Simulation summary

WHfC2 (P-6m2) was studied in PET-MAD-S 1.6 (machine-learned potential), where its conventional cell volume (Z = 1) equals 52.74 Å³.

Be2SnPbPAs3 (P1) was studied in r²SCAN, where its conventional cell volume equals 177.4 Å³ and its number of atoms in the cell equals 8.

CsK3H4S4 (R3m) was studied in r²SCAN, where its conventional cell volume (hexagonal axes) equals 920.2 Å³ and its number of formula units Z equals 3.

Within r2SCAN+rVV10, Pt3P4 (Pca21) is found to have a conventional cell volume of 445.2 Å³ and a number of formula units Z of 4.

ordered Cd0.2Hg0.8Se0.6Te0.4 (Cm) was studied in GGA-PBEsol, where its conventional cell volume equals 618.0 Å³ and its number of atoms in the cell equals 20.

NbIrPb (F-43m) was studied in optB88-vdW, where its conventional cell volume (12 atoms) equals 254.4 Å³ and its volume per atom equals 21.20 Å³.

Mg3Sn2S2Te3 (R3m) was studied in GGA-PBEsol, where its conventional cell volume (hexagonal axes, 30 atoms) equals 741.2 Å³.

Within PET-OMat-S (machine-learned potential), Sn3Ge2SiC2 (Pm) is found to have a conventional cell volume of 178.0 Å³, a number of formula units Z of 1 and a volume per atom of 22.25 Å³.

Within r2SCAN+rVV10, TaW4Cr4 (I4/mmm) is found to have a conventional cell volume (18 atoms) of 253.9 Å³.

Ca2AgCuS2F2 (P-4m2) was studied in optB88-vdW, where its conventional cell volume (8 atoms) equals 129.7 Å³.

Within MS2, B20 CoSi (P213) is found to have a conventional cell volume of 83.90 Å³, a number of atoms in the cell of 8 and a volume per atom of 10.49 Å³.

Within GGA-PBEsol, Sn2Si7C (R3m) is found to have a conventional cell volume (hexagonal axes) of 611.9 Å³ and a number of atoms in the cell of 30.

Fr2TlScCl6 (Fm-3m) was studied in r2SCAN+SOC, where its conventional cell volume equals 1365 Å³ and its number of formula units Z equals 4.

Within HSE, Sc2TiGeC (P4/mmm) is found to have a conventional cell volume of 80.72 Å³ and a number of formula units Z of 1.

LuAl2GaO6 (Cm) was studied in GGA-PBE, where its conventional cell volume equals 229.3 Å³ and its number of formula units Z equals 2.

Ag6HgAl6O13 (P-1) was studied in r²SCAN, where its conventional cell volume (52 atoms) equals 591.8 Å³.

Within GGA-PBEsol, MgCuO2 (P21/m) is found to have a conventional cell volume of 158.2 Å³ and a number of atoms in the cell of 16.

Within TM, La2InTe (P4/mmm) is found to have a conventional cell volume of 135.0 Å³, a number of atoms in the cell of 4 and a volume per atom of 33.74 Å³.

Within MACE-MPA-0+D3(BJ) (machine-learned potential), InGa5P6 (P3m1) is found to have a conventional cell volume of 255.0 Å³ and a number of formula units Z of 1.

Ba2CaAs2 (Cmc21) was studied in r²SCAN, where its conventional cell volume equals 721.9 Å³, its number of formula units Z equals 4 and its volume per atom equals 36.09 Å³.

ScZr2HgN (P4/mmm) was studied in r2SCAN+D3(BJ)+SOC, where its conventional cell volume equals 87.26 Å³ and its number of atoms in the cell equals 5.

Within HSE, ZnZrNi2 (P4/mmm) is found to have a conventional cell volume (Z = 1) of 56.80 Å³ and a volume per atom of 14.20 Å³.

Within r2SCANh, Mg15SnAs8N24 (P1) is found to have a conventional cell volume (Z = 1) of 581.3 Å³ and a volume per atom of 12.11 Å³.

PaTcSn (P-62m) was studied in r²SCAN, where its conventional cell volume (Z = 3) equals 191.2 Å³.